DFT results

Calculations on W4S7Te in No. 156 with r2SCAN+D3(BJ) yield a unit cell volume of 225.2 Å³ and a number of atoms in the cell of 12.
Calculations on the Mn-Co compound Mn2Co3 in No. 166 with r2SCAN meta-GGA yield a unit cell volume (hexagonal axes) of 180.3 Å³, a number of formula units Z of 3 and a volume per atom of 12.02 Å³.
With r2SCAN meta-GGA, we obtain for the Sc-Mg-Pt-Cd compound Sc5Mg3Pt2Cd2 in No. 216 a unit cell volume of 2084 Å³ and a number of formula units Z of 8.
With PBEsol+D3(BJ), we obtain for BaCuAgO2 in C2/c a unit cell volume (20 atoms) of 328.4 Å³ and a volume per atom of 16.42 Å³.
With HSE06 hybrid DFT, we obtain for Y4AsN3 in No. 221 a unit cell volume (Z = 1) of 139.0 Å³.
Calculations on the W-Mo-Al compound W2MoAl in No. 40 with DFT (PBEsol) yield a unit cell volume (Z = 4) of 241.5 Å³ and a volume per atom of 15.09 Å³.
Calculations on MnP-type IrSi in Pnma with DFT (PBE) yield a unit cell volume (Z = 4) of 115.2 Å³ and a volume per atom of 14.40 Å³.
Calculations on the Pt-Ag compound Pt4Ag in No. 166 with HSE06 hybrid DFT yield a unit cell volume (hexagonal axes, 15 atoms) of 232.3 Å³.
Calculations on PtGe (platinum monogermanide) in No. 216 with r2SCAN+rVV10 yield a unit cell volume of 170.5 Å³ and a number of formula units Z of 4.
Calculations on EuRuSi2 (europium ruthenium silicide) in No. 11 with r2SCAN meta-GGA yield a unit cell volume (8 atoms) of 147.7 Å³.
With r2SCAN+rVV10, we obtain for SnClF (stannous chlorofluoride) in No. 62 a unit cell volume (12 atoms) of 264.6 Å³ and a volume per atom of 22.05 Å³.
With MACE-MPA-0 (machine-learned potential), we obtain for YLuO3 in P63/mmc a unit cell volume of 148.1 Å³, a number of formula units Z of 2 and a volume per atom of 14.81 Å³.
With r2SCAN meta-GGA, we obtain for Sc2GeTe in No. 166 a unit cell volume (hexagonal axes, Z = 3) of 280.7 Å³.
Calculations on the Ca-Y-Zn compound CaY4Zn5 in No. 123 with r2SCAN meta-GGA yield a unit cell volume (10 atoms) of 229.7 Å³.
Calculations on the Zr-Cu-Sn compound ZrCuSn in No. 187 with SCAN yield a unit cell volume of 111.5 Å³ and a number of formula units Z of 2.
Calculations on the W-Mo compound W3Mo in No. 123 with vdW-DF yield a unit cell volume of 66.09 Å³, a number of formula units Z of 1 and a volume per atom of 16.52 Å³.
Calculations on Ba3Si5 (barium silicide) in No. 189 with r2SCAN meta-GGA yield a unit cell volume (8 atoms) of 229.3 Å³.
Calculations on SrMgSbH in No. 156 with DFT-LDA yield a unit cell volume (4 atoms) of 86.82 Å³ and a volume per atom of 21.71 Å³.
Calculations on Mn5O6 in C2/m with r2SCAN meta-GGA yield a unit cell volume of 246.0 Å³, a number of formula units Z of 2 and a volume per atom of 11.18 Å³.
Calculations on Tl4AgF12 in I4/mmm with r2SCAN meta-GGA yield a unit cell volume (34 atoms) of 615.7 Å³.
Calculations on CaMn4O5 (calcium manganese oxide) in No. 12 with r2SCAN+U yield a unit cell volume (20 atoms) of 229.6 Å³ and a volume per atom of 11.48 Å³.
Calculations on ScCoGe (scandium cobalt germanide) in No. 62 with r2SCAN meta-GGA yield a unit cell volume (Z = 4) of 184.8 Å³ and a volume per atom of 15.40 Å³.
Calculations on Pt5InAs (platinum indium arsenide) in No. 123 with MACE-MPA-0 (machine-learned potential) yield a unit cell volume of 117.2 Å³ and a number of atoms in the cell of 7.
With DFT (PBEsol), we obtain for Ca2CdZnO4 in Pmm2 a unit cell volume (8 atoms) of 98.95 Å³.
With mBEEF, we obtain for CrPt in P4/mmm a unit cell volume (2 atoms) of 27.56 Å³ and a volume per atom of 13.78 Å³.
Calculations on CdZn3Se2Te2 in No. 156 with optB86b-vdW yield a unit cell volume (8 atoms) of 218.7 Å³ and a volume per atom of 27.34 Å³.
With r2SCAN meta-GGA, we obtain for the Lu-In-Al compound LuIn2Al in No. 123 a unit cell volume of 87.08 Å³ and a number of formula units Z of 1.
Calculations on the Fe-Co-Ni compound Fe2CoNi in No. 38 with DFT (PBE) yield a unit cell volume (24 atoms) of 273.8 Å³.
Calculations on alpha′-Ag3In in Pm-3m with r2SCAN meta-GGA yield a unit cell volume of 73.59 Å³ and a number of atoms in the cell of 4.
Calculations on LiZnNO4 in No. 82 with HSE06 hybrid DFT yield a unit cell volume (14 atoms) of 146.1 Å³ and a volume per atom of 10.44 Å³.
Calculations on β-germanium(IV) sulfide in No. 14 with HSE06+D3 yield a unit cell volume of 1185 Å³, a number of formula units Z of 16 and a volume per atom of 24.68 Å³.
With SevenNet-l3i5 (machine-learned potential), we obtain for Ga4PAsSb2 in No. 160 a unit cell volume (hexagonal axes, 24 atoms) of 615.4 Å³.